Q: What does r2SCAN+rVV10 give for LuFeI (P-3m1) (remark: the magnetic order is undecided)?
A: The magnetization M is 0.40 μB per atom.

Q: What does r2SCAN+rVV10 give for Na2CdSnS4 (P2/m, No. 10)?
A: The magnetization M is 0.00 μB per atom.

Q: What does r2SCANh give for K2AgF6 (I4/mmm, No. 139)?
A: The magnetization M is 0.00 μB per atom.

Task: estimate the revPBE result for TiCl2 (Fm-3m).
Answer: magnetization M 0.67 μB per atom

Task: estimate the PBE result for CsCl2 (R-3m, No. 166).
Answer: magnetization M 0.00 μB per atom

Q: What does r2SCAN+rVV10 give for Sr2SeCl2 (P-3m1)?
A: The magnetization M is 0.00 μB per atom.

Task: estimate the r2SCAN+rVV10 result for GeH4 (I41).
Answer: magnetization M 0.00 μB per atom

Task: estimate the PBE result for HgFeAl4O8 (F-43m).
Answer: magnetization M 0.29 μB per atom

Task: estimate the r2SCAN result for Zr2Ru3Sb2 (R3m).
Answer: magnetization M 0.00 μB per atom

Q: What does HSE06 give for InAlS3 (P6_1, No. 169)?
A: The magnetization M is 0.00 μB per atom.

Task: estimate the r2SCAN result for thiogallate-type cadmium thioaluminate.
Answer: magnetization M 0.00 μB per atom

Task: estimate the PBE result for Au2ZnAl (P-3m1, No. 164).
Answer: magnetization M 0.00 μB per atom

Q: What does rev-vdW-DF2 give for Ta2WSi6 (C222)?
A: The magnetization M is 0.00 μB per atom.

Q: What does r2SCAN give for Pr4Mg4H (P4/mmm) (remark: 4f moments left out; the magnetic order is undecided)?
A: The magnetization M is 0.02 μB per atom.

Task: estimate the r2SCAN result for In2GeAs2 (Imm2, No. 44).
Answer: magnetization M 0.00 μB per atom

Task: estimate the r2SCAN result for LuRu2Sb (Fm-3m).
Answer: magnetization M 0.00 μB per atom